Calculated properties

formula  symmetry  method  hole polaron binding energy (Fröhlich model) [meV]  Fröhlich binding energy for electrons [meV]
CaIrO3-type magnesium metagermanate  -  r2SCAN  326  129
Lu6WO12  No. 148  r2SCAN  377  469
HfZrO4  P21  r2SCAN  257  272
Cd4TeSe3  Pmm2  r2SCAN  20  8
CdAlAsSe  No. 160  r2SCAN  18  9
MgCdZn2Te4  No. 121  r2SCAN  18  9